When AlFe3 in Immm, orthorhombic is calculated with r²SCAN, the energy above hull (E_hull) is 19 meV/atom, the cohesive energy Ec is 4.57 eV per atom, the DOS at the Fermi level is 0.43 per eV per atom, the γ_band is 4.04 mJ/(mol K²) and the density is 6.62 g cm⁻³. When AlFe3 (Fm-3m) is measured, the density is 6.72 g/cm³.
We ran r²SCAN on TaAs in I41md, tetragonal and found that its equilibrium volume at room temperature is 17.45 Å3/atom, its ρ(300 K) is 12.17 g cm⁻³, its bulk modulus without zero-point or thermal effects is 186 GPa, its bulk modulus B at 0 K is 184 GPa, its bulk modulus B at room temperature is 182 GPa and its heat capacity Cp at room temperature is 47.0 J/(mol K).
When Al2SrC2 in P-3m1, trigonal is calculated with r²SCAN, the lowest optical phonon frequency at Γ (imaginary shown as negative) is 145.0 cm⁻¹, the average linear thermal expansion coefficient at room temperature is 7.450 ppm/K, the basal-plane linear expansion coefficient α⊥ at room temperature is 5.954 ppm/K, the linear thermal expansion coefficient parallel to the c axis at room temperature is 10.44 ppm/K, the average Grüneisen parameter at room temperature is 1.253 and the Cp at room temperature is 93.65 J/(mol K).
When PdRhSi2 in Pmc21, orthorhombic is calculated with r²SCAN, the energy above hull (E_hull) is 0.0 meV/atom, the cohesive energy Ec is 5.43 eV per atom, the DOS at the Fermi level is 0.25 per eV per atom, the γ_band is 2.32 mJ/(mol K²) and the density is 7.74 g cm⁻³.
When GaRhSr in P4/nmm, tetragonal is calculated with PBEsol+DMFT, the linear specific heat coefficient γ is 2.013 mJ/(mol K²).
When GeV3C3Sn in Amm2 is calculated with PBEsol+DMFT, the linear specific heat coefficient γ is 15.144 mJ/(mol K²).
When NbHf5C3 in P31m, trigonal is calculated with PBEsol+DMFT, the linear specific heat coefficient γ is 19.305 mJ/(mol K²).
We ran r²SCAN on Zn3CaBa3 in Cmcm, orthorhombic and found that its energy above hull (E_hull) is 85 meV/atom, its cohesive energy Ec is 1.92 eV per atom, its DOS at the Fermi level is 0.91 per eV per atom, its γ_band is 15.05 mJ/(mol K²) and its density is 4.19 g cm⁻³.
We ran GGA-PBEsol on RuNb3 in P4/mmm, tetragonal and found that its lowest optical phonon frequency at Γ (imaginary shown as negative) is 132.4 cm⁻¹, its average linear thermal expansion coefficient at room temperature is 5.975 ppm/K, its average Grüneisen parameter at room temperature is 1.644, its Cp at room temperature is 96.44 J/(mol K) and its entropy S at T = 298.15 K is 125.04 J/(mol K).
When Zr5CaO11 in Cmcm, orthorhombic is calculated with r2SCAN, harmonic, the vibrational entropy S_vib at 298 K (r2SCAN) is 347 J/(mol K), the r2SCAN frequency of the highest-lying Γ phonon before the LO-TO correction is 838 cm⁻¹, the frequency of the leading phonon instability in r²SCAN (negative, 0 if no mode is unstable) is 0 cm⁻¹, the lowest zone-center optical phonon frequency from r2SCAN (imaginary modes shown as negative) is 45 cm⁻¹, the average phonon frequency (r2SCAN) is 345 cm⁻¹ and the phonon zero-point energy computed with the r2SCAN functional is 64.1 meV/atom.
We ran r²SCAN on Y6IrAg5 in Cmmm and found that its energy above hull (E_hull) is 1 meV/atom, its cohesive energy Ec is 4.28 eV per atom, its DOS at the Fermi level is 0.64 per eV per atom, its γ_band is 18.1 mJ/(mol K²), its density is 7.58 g cm⁻³ and its formation energy E_f calculated with spin–orbit coupling (SOC) is -0.434 eV per atom.
When Ga6Pd5 in Immm, orthorhombic is calculated with r²SCAN, the energy above hull (E_hull) is 73 meV/atom, the cohesive energy Ec is 3.94 eV per atom, the DOS at the Fermi level is 0.35 per eV per atom, the γ_band is 8.9 mJ/(mol K²) and the density is 9.39 g cm⁻³.